Calculated properties

At the r2SCAN meta-GGA level, RuOF2 (P21/c, #14) shows a total spin moment of 0.00 μB/formula unit.
According to r2SCAN+rVV10, Ba2LaNbO6 (C2/m) has a total spin moment of 0.00 μB per formula unit.
At the r2SCAN+rVV10 level, Cs2GeO2Se (P-1) shows a magnetic moment of 0.00 μB/formula unit.
At the PBEsol+SOC level, ZrVBr6 (P-31m) shows a magnetic moment of 0.00 μB/formula unit.
According to r2SCAN meta-GGA, TlHCO2 (Pnna) has a net moment of 0.00 μB per formula unit.
At the r2SCAN meta-GGA level, TaNbS6 (Pm, #6) shows a total spin moment of 0.00 μB per formula unit.
According to DFT (PBEsol), NiO (Fm-3m, #225) (remark: not the ground state) has a magnetic moment per formula unit of 1.08 μB.
At the HSE06+D3 level, MnGa4 (Im-3m) (remark: in its own antiferromagnetic order) shows a net moment of 0.00 μB/formula unit.
At the DFT (PBEsol) level, MnFeC2O6 (R-3, #148) (remark: another spin order may be lower) shows a total magnetic moment of 1.0 μB/formula unit.
At the HSE06 hybrid DFT level, CoSn (Pm-3m, #221) (remark: another spin order may be lower) shows a magnetic moment of 1.06 μB/formula unit.
At the r2SCAN meta-GGA level, Li4AgO3 (P-4m2, #115) shows a magnetic moment of 0.00 μB per formula unit.
According to r2SCAN+rVV10, Th2NF5 (I41/amd, #141) has a net moment of 0.00 μB/formula unit.